Calculated properties

Au₃GeSb₂ in I4/mmm, #139 by r2SCAN => unit cell volume (Z = 2) 266.4 Å³, volume per atom 22.20 Å³
SrSb₂ in P2₁/m, #11 by r2SCAN => unit cell volume (6 atoms) 195.1 Å³
Ni2InSb3 in C2221 by r2SCAN+rVV10 => unit cell volume 478.3 Å³, number of atoms in the cell 24
Ga₄AlLi₃La₂ in P4̄m2, #115 by PET-OMat-S (machine-learned potential) => unit cell volume (10 atoms) 204.3 Å³, volume per atom 20.43 Å³
GaBiSe₃ in P2₁/m, #11 by PET-OMAD-S (machine-learned potential) => unit cell volume 302.2 Å³, number of atoms in the cell 10
AlMoTaTi in Pmmm, #47 by PET-MAD-S 1.6 (machine-learned potential) => unit cell volume (4 atoms) 64.81 Å³
Zr₄S₂Se₃Te₃ in P3m1, #156 by PBE+D3(BJ) => unit cell volume 303.3 Å³, number of formula units Z 1
BiAu₂Ca₄P in P2/m, #10 by HISS => unit cell volume (Z = 1) 201.6 Å³
ordered Ge₀.₅Si₀.₅As in P3m1, #156 by r2SCAN+rVV10 => unit cell volume (4 atoms) 93.88 Å³
Cs₂S₃ in Cmc2₁, #36 by PBE+D4 => unit cell volume 683.7 Å³, number of formula units Z 4
Al₂Rb₂As₂O₇ in R3̄m, #166 by r2SCAN => unit cell volume (hexagonal axes, 39 atoms) 684.8 Å³
Ce2Te5 in Cmcm by r2SCAN+rVV10 => unit cell volume 876.4 Å³, number of atoms in the cell 28
ordered In₀.₅Al₀.₅Sb in P4̄m2, #115 by r2SCAN => unit cell volume (8 atoms) 257.6 Å³
MgCsBr₃ in P6₃/mmc, #194 by PET-OMat-S (machine-learned potential) => unit cell volume 351.3 Å³, number of formula units Z 2
Sn₃La₃Ge₂ in Cmcm, #63 by r2SCAN => unit cell volume 872.0 Å³, number of formula units Z 4
Pt₂ZnNb in P4/mmm, #123 by PBEsol => unit cell volume (Z = 1) 60.87 Å³
LiBiO3 in R-3c by SevenNet-0+D3(BJ) (machine-learned potential) => unit cell volume (hexagonal axes, Z = 6) 370.0 Å³
BiAsS₃ in P2₁2₁2₁, #19 by r2SCAN+rVV10 => unit cell volume (Z = 4) 486.4 Å³, volume per atom 24.32 Å³
rock-salt RbH in Fm-3m by PBEsol => unit cell volume (8 atoms) 208.1 Å³
Ru₂YLaGe₂Si₄ in Amm2, #38 by HSE06 => unit cell volume 358.8 Å³, number of atoms in the cell 20
rhombohedral Ni₃C by HSE06 => unit cell volume (hexagonal axes, 24 atoms) 228.7 Å³
Li₂SbPO₆ in R3̄, #148 by vdW-DF-C09 => unit cell volume (hexagonal axes, Z = 3) 271.9 Å³
ZrHfGeO₆ in I4mm, #107 by MACE-MPA-0 (machine-learned potential) => unit cell volume (18 atoms) 191.6 Å³
FeBr₂ in P3̄m1, #164 by PBE+D3 (remark: D3 may have made this false) => unit cell volume (Z = 1) 72.75 Å³
TiZnRhGa in I-4m2 by PET-OMAD-S (machine-learned potential) => unit cell volume 112.6 Å³, number of atoms in the cell 8
Mg2CdSe2Te in Cmc21 by LDA (remark: doubtful: the cell isn't fully relaxed) => unit cell volume 683.6 Å³, number of formula units Z 4, volume per atom 28.48 Å³
Cu₃Au₃P₂S₈ in P1, #1 by r2SCAN => unit cell volume (Z = 1) 316.5 Å³
AuNiF₆ in C2/c, #15 by r2SCAN+U => unit cell volume (Z = 4) 392.0 Å³
zinc blende InSb in F4̄3m, #216 by revPBE => unit cell volume (8 atoms) 300.0 Å³
BaSrTi2O6 in R3m by PBEsol => unit cell volume (hexagonal axes) 367.4 Å³, number of atoms in the cell 30, volume per atom 12.25 Å³
ordered InP₀.₄As₀.₆ in Cm, #8 by r2SCAN => unit cell volume 547.2 Å³, number of atoms in the cell 20, volume per atom 27.36 Å³
cubic Ca₂Ge by revTPSS => unit cell volume 358.7 Å³, number of atoms in the cell 12